Simulation summary

O1 Se1 Zr1 (space group P4/nmm, tetragonal)
functional: PBEsol
volume of the conventional unit cell: 87.61 Å³
number of atoms in the cell: 6

Bi1 Ca2 La1 O6 (space group R-3, rhombohedral)
functional: PBEsol
volume of the conventional unit cell (hexagonal axes): 458.5 Å³
number of atoms in the cell: 30
volume per atom: 15.28 Å³

Dy2MgRh (space group Fm-3m)
functional: r2SCAN
volume of the conventional unit cell (Z = 4): 359.4 Å³

Al4 In1 O12 Y3 (space group R3, rhombohedral)
functional: PBEsol
volume of the conventional unit cell (hexagonal axes): 667.0 Å³
number of atoms in the cell: 60

H4 In1 Rb2 Tl1 (space group Amm2, orthorhombic)
functional: r2SCAN
volume of the conventional unit cell (16 atoms): 383.4 Å³

Fe1 In1 N1 P1 (space group Pmm2, orthorhombic)
functional: PET-OMAD-S (machine-learned potential)
volume of the conventional unit cell: 60.43 Å³
number of atoms in the cell: 4

MoWSSe3 (space group P3m1)
functional: GFN1-xTB (tight binding)
remark: doubtful: it relaxed to a cell whose proportions differ from the given one's by over 8%
volume of the conventional unit cell: 112.4 Å³
number of atoms in the cell: 6

Ca1 Mg1 O2 (space group R-3m, rhombohedral)
functional: MACE-MPA-0+D3(BJ) (machine-learned potential)
volume of the conventional unit cell (hexagonal axes): 137.5 Å³
number of formula units Z: 3

LiZn2GaCd (space group I-4m2)
functional: HSE06
remark: doubtful: it relaxed to a cell whose proportions differ from the given one's by over 8%
volume of the conventional unit cell (Z = 2): 199.8 Å³
volume per atom: 19.98 Å³

S3 Sn1 Sr1 (space group Pm-3m, cubic)
functional: PET-MAD-S 1.6 (machine-learned potential)
volume of the conventional unit cell: 124.2 Å³
number of formula units Z: 1

F5 Fr2 Pd1 (space group P4/mmm, tetragonal)
functional: PET-MAD-S 1.6 (machine-learned potential)
volume of the conventional unit cell: 175.7 Å³
number of formula units Z: 1
volume per atom: 21.96 Å³

Mn1 Ni5 (space group C2/m, monoclinic)
functional: r2SCAN
volume of the conventional unit cell: 132.1 Å³
number of formula units Z: 2
volume per atom: 11.01 Å³

Cl6 La1 Y1 (space group P-6, hexagonal)
functional: MACE-MPA-0 (machine-learned potential)
volume of the conventional unit cell (8 atoms): 208.3 Å³

Ba2Mg2Al (space group C2/m)
functional: PET-OMat-S (machine-learned potential)
volume of the conventional unit cell: 358.4 Å³
number of formula units Z: 2

Al1 Cu1 Ru1 (space group Fmmm, orthorhombic)
functional: optPBE-vdW
volume of the conventional unit cell: 332.7 Å³
number of atoms in the cell: 24
volume per atom: 13.86 Å³

Ir1 Pb1 V1 (space group F-43m, cubic)
functional: HSE06
volume of the conventional unit cell (12 atoms): 230.3 Å³